Calculated properties

Ta$_{3}$NbN$_{6}$ (P6$_{3}$/mcm, hexagonal)
functional: r2SCAN+rVV10
conventional cell volume: 239.8 Å³
number of formula units Z: 2

Ti$_{3}$GeN$_{4}$O$_{2}$ (P1, triclinic)
functional: DFT (PBEsol)
unit cell volume: 158.2 Å³
number of atoms in the cell: 10

ThIr$_{3}$B$_{2}$ (P6/mmm, hexagonal)
functional: DFT-LDA
volume of the unit cell (Z = 1): 80.82 Å³

hafnon (hafnium orthosilicate)
functional: DFT-LDA
unit cell volume (24 atoms): 251.6 Å³

monoclinic InAlBAs3 (Pm, #6)
functional: PET-OMat-S (machine-learned potential)
conventional cell volume: 261.7 Å³
number of formula units Z: 2

TiIr$_{3}$ (P6$_{3}$/mmc, hexagonal)
functional: r2SCAN meta-GGA
conventional cell volume: 114.6 Å³
number of formula units Z: 2

YPb$_{2}$BiO$_{6}$ (C2/m, monoclinic)
functional: r2SCAN meta-GGA
unit-cell volume (20 atoms): 303.8 Å³

TiNi$_{6}$Zn$_{5}$ (Cmmm, orthorhombic)
functional: r2SCAN meta-GGA
cell volume: 283.9 Å³
number of formula units Z: 2

Sr$_{2}$YInTe$_{5}$ (Cmc2$_{1}$, orthorhombic)
functional: r2SCAN+rVV10
unit cell volume (Z = 4): 1222 Å³

Hg$_{3}$ZnSe$_{2}$TeS (Pm, monoclinic)
functional: DFT (PBEsol)
volume of the unit cell: 221.8 Å³
number of formula units Z: 1
volume per atom: 27.72 Å³

CsCl-type ScAl
functional: rev-vdW-DF2
unit cell volume (2 atoms): 38.19 Å³

Zn$_{4}$STe$_{2}$Se (Pmm2, orthorhombic)
functional: DFT-LDA
cell volume V: 185.5 Å³
number of formula units Z: 1

BaCaPbBi (Pmmm, orthorhombic)
functional: DFT (PBEsol)
unit cell volume (Z = 1): 132.6 Å³

Sr$_{2}$Au$_{4}$ZnAgAl$_{4}$ (C2/m, monoclinic)
functional: DFT (PBEsol)
unit cell volume: 492.1 Å³
number of formula units Z: 2

gallium bismide (Pm-3m, cubic)
functional: SCAN
unit cell volume (2 atoms): 49.60 Å³

tantalum metal (Fd-3m, cubic)
functional: DFT (PBEsol)
cell volume (24 atoms): 438.3 Å³

CaZn2WO6 (R3)
functional: r2SCAN+D3(BJ)
conventional cell volume (hexagonal axes, 30 atoms): 352.6 Å³

NbCr6Ge6 (P6/mmm)
functional: SOGGA
cell volume V: 172.2 Å³
number of atoms in the cell: 13
volume per atom: 13.25 Å³

bct elemental tin (I4/mmm, tetragonal)
functional: DFT (PBEsol)
remark: doubtful
cell volume V (2 atoms): 52.20 Å³
volume per atom: 26.10 Å³

GaBr (Cmcm)
functional: PET-MAD-S 1.6+D3(BJ) (machine-learned potential)
remark: doubtful: it relaxed to a cell whose proportions differ from the given one's by over 8%
unit-cell volume: 232.3 Å³
number of formula units Z: 4

NaAlO2 (P41212)
functional: DFT (PBEsol)
unit cell volume: 201.0 Å³
number of atoms in the cell: 16

BaLaZr$_{2}$O$_{5}$ (P4/mmm, tetragonal)
functional: DFT (PBEsol)
volume of the conventional unit cell (Z = 1): 135.3 Å³

CuAl2-type Zr$_{2}$Ni
functional: HSE12s
unit cell volume (12 atoms): 219.6 Å³

Co3Cu2Al9 (P63/mmc)
functional: r2SCAN meta-GGA
unit cell volume (28 atoms): 379.7 Å³
volume per atom: 13.56 Å³

Ag$_{2}$Al (P2$_{1}$/m, monoclinic)
functional: DFT (PBEsol)
volume of the unit cell (Z = 2): 97.34 Å³
volume per atom: 16.22 Å³

Ta2WB4 (Immm)
functional: r2SCAN+SOC
unit cell volume (14 atoms): 141.3 Å³
volume per atom: 10.09 Å³

CdSnSb$_{2}$ (Fdd2, orthorhombic)
functional: r2SCAN meta-GGA
cell volume V: 1120 Å³
number of formula units Z: 8

ScSnF$_{5}$ (Immm, orthorhombic)
functional: DFT (PBEsol)
conventional cell volume: 240.5 Å³
number of formula units Z: 2

pyrochlore lutetium stannate
functional: r2SCAN meta-GGA
unit cell volume (88 atoms): 1093 Å³

Fe$_{2}$PdAlC (P4/mmm, tetragonal)
functional: DFT (PBEsol)
unit cell volume (Z = 1): 57.17 Å³

Sc$_{6}$Sn$_{2}$N (P-3m1, trigonal)
functional: BEEF-vdW
conventional cell volume (9 atoms): 182.3 Å³

CuHg$_{2}$BSe$_{4}$ (I-42m, tetragonal)
functional: r2SCAN meta-GGA
unit cell volume (Z = 2): 362.7 Å³
volume per atom: 22.67 Å³